Computed values

Q: What does r²SCAN + spin-orbit coupling give for Rb2AgIrCl6 in Fm-3m?
A: The r2SCAN gap with SOC is 0.92 eV.

Q: What does r²SCAN + spin-orbit coupling give for TaNSe in R-3m?
A: The r2SCAN gap with SOC is 0.00 eV.

Q: What does r²SCAN + spin-orbit coupling give for Rb2AsCl3F2 in P-1, no. 2?
A: The r2SCAN gap with SOC is 3.65 eV.

Q: What does r²SCAN + spin-orbit coupling give for BiInCl4 in C2/c?
A: The r2SCAN gap with SOC is 1.90 eV.

Q: What does r²SCAN + spin-orbit coupling give for Np2PbO8 in C2/m, no. 12?
A: The r2SCAN gap with SOC is 0.61 eV.

Task: estimate the r²SCAN + spin-orbit coupling result for C8H15N3S in P-1, no. 2.
Answer: r2SCAN gap with SOC 3.30 eV

Task: estimate the r²SCAN + spin-orbit coupling result for YAgMo2O8 (silver yttrium molybdate) in P-1, no. 2.
Answer: r2SCAN gap with SOC 2.02 eV

Task: estimate the r²SCAN + spin-orbit coupling result for half-Heusler NiYSb.
Answer: r2SCAN gap with SOC 0.36 eV

Task: estimate the r²SCAN + spin-orbit coupling result for LaTiO2N (lanthanum titanium oxynitride) in I212121, no. 24.
Answer: r2SCAN gap with SOC 1.59 eV

Task: estimate the r²SCAN + spin-orbit coupling result for AlCaKH6 in P312, no. 149.
Answer: r2SCAN gap with SOC 2.87 eV

Q: What does r²SCAN + spin-orbit coupling give for LaCN2F in P21/m, no. 11?
A: The r2SCAN gap with SOC is 3.38 eV.

Task: estimate the r²SCAN + spin-orbit coupling result for Sr3Na4As4 in Immm, no. 71.
Answer: r2SCAN gap with SOC 0.12 eV

Task: estimate the r²SCAN + spin-orbit coupling result for RaHfS3 in Pm-3m.
Answer: r2SCAN gap with SOC 0.99 eV

Task: estimate the r²SCAN + spin-orbit coupling result for MgCs2GeO4 in Pc, no. 7.
Answer: r2SCAN gap with SOC 4.50 eV

Q: What does r²SCAN + spin-orbit coupling give for Al3TlK2F12 in R-3m, no. 166?
A: The r2SCAN gap with SOC is 5.64 eV.

Task: estimate the r²SCAN + spin-orbit coupling result for CsUO5SeCl in P21/c, no. 14.
Answer: r2SCAN gap with SOC 2.18 eV